Formula & Space group & Case & Theory & Result \\
\hline
antifluorite K₂Te(110)/cubic Rb₂Se(110), lattice match 2 & - & - & r²SCAN+rVV10 & work of separation 0.590 J/m²; shortest distance across 3.35 Å; interface dipole 0.639 eV \\
AgHg2InSe4 & I-42m & - & SOGGA & lowest optical phonon at the zone centre (negative if imaginary) 21.31 cm⁻¹ \\
amorphous Si53La47 oxynitride with 5% N & - & - & a learned potential & density 4.469 g/cm³; number density 68.109 atoms/nm³; mean coordination of the cations 5.547 \\
SrMgPH & P-6m2 & - & DFT-PBEsol & volume 18.0 Å³/atom \\
magnesium chromite (MgCr₂O₄) & Cmcm, #63 & (131) face, a half-occupied layer of O termination above a half-occupied layer of MgO, a half-occupied layer of Cr₂O, a half-occupied layer of MgO, a half-occupied layer of O and O & r²SCAN+U & moment within spheres of topmost atoms (Cr) 2.34 μB \\
LaTi₂Al₂₀ & Fd-3m, #227 & - & DFT-PBE & magnetic moment 0.00 μB/atom \\
Ag₂SiSe₃ & Cc, #9 & n-type carriers & r²SCAN + SOC & highest power factor over relaxation time (with a coefficient of at least 100 microvolt per K, 900 K) 9.5 ×10¹⁰ W/(m K² s) \\
Zr3SnO8 & P1 & - & DFT-r2SCAN & shear modulus 86 GPa; Young's modulus 226 GPa \\